Calculated properties

Task: estimate the r2SCAN with HSE06 band edges result for C$_{P}$ in Ca$_{3}$Ge$_{2}$P$_{4}$ (P2$_{1}$/c, No. 14) (site 4e at 0.04 0.69 0.22) (remark: further charges may be stable).
Answer: unpaired-electron count n$_{unp}$ at a net charge of 0 1 and unpaired-electron count n$_{unp}$ at a net charge of -1 0.00